First-principles data

Au<sub>3</sub>InSnBi in R3 was studied in MACE-MPA-0 (machine-learned potential), where its unit-cell volume (hexagonal axes) equals 430.9 Å³ and its number of formula units Z equals 3.

Ti<sub>3</sub>WCo<sub>2</sub>O in Fd-3m was studied in r²SCAN, where its unit-cell volume (112 atoms) equals 1430 Å³.

Within PBE, alpha-Ga<sub>2</sub>O<sub>3</sub> is found to have a unit-cell volume (hexagonal axes, 30 atoms) of 303.2 Å³.

Within r2SCAN+U, o-HoMnO<sub>3</sub> is found to have a unit-cell volume of 224.4 Å³ and a number of atoms in the cell of 20.

CoNiCu<sub>2</sub> in C2/m was studied in PBEsol, where its unit-cell volume equals 174.7 Å³ and its number of atoms in the cell equals 16.

GdPd3 in Pm-3m was studied in r²SCAN, where its unit-cell volume (4 atoms) equals 69.76 Å³ and its volume per atom equals 17.44 Å³.

Within PBEsol, InGa4As5 in Cm is found to have a unit-cell volume (20 atoms) of 474.6 Å³.

RbTlAl2O4 in Pbca was studied in r²SCAN, where its unit-cell volume equals 969.6 Å³ and its number of formula units Z equals 8.